Calculated properties

With r2SCAN, we obtain for Hf2InN (R-3m) a number of 5d electrons per hafnium atom in filled states of 2.8, a centre of gravity of the occupied Hf 5d states with respect to the Fermi energy of -3.15 eV, a number of 5s electrons per indium atom in filled states of 1.1, a centre of gravity of the occupied In 5s states with respect to the Fermi energy of -6.20 eV, a number of 5p electrons per indium atom in filled states of 2.2 and a centre of gravity of the occupied In 5p states with respect to the Fermi energy of -3.36 eV.
With r2SCAN+U, we obtain for MoO2 (molybdenum dioxide) (Pnma, no. 62) a number of 4d electrons per molybdenum atom in filled states of 3.7, a centre of gravity of the occupied Mo 4d states with respect to the Fermi energy of -4.21 eV, a number of 2p electrons per oxygen atom in filled states of 4.9 and a centre of gravity of the occupied O 2p states with respect to the Fermi energy of -4.74 eV.
Calculations on AlGa2Cu2Ba (Cmcm, no. 63) with r2SCAN yield a number of 4p electrons per gallium atom in filled states of 2.7, a centre of gravity of the occupied Ga 4p states with respect to the Fermi energy of -2.95 eV, a number of 3p electrons per aluminum atom in filled states of 2.6 and a centre of gravity of the occupied Al 3p states with respect to the Fermi energy of -3.42 eV.
With r2SCAN, we obtain for SrCa2Ti2O7 (I4/mmm) a number of 3d electrons per titanium atom in filled states of 2.0, an occupied Ti 3d band center relative to the valence band maximum of -3.41 eV, a number of 2p electrons per oxygen atom in filled states of 5.1 and an occupied O 2p band center relative to the valence band maximum of -2.21 eV.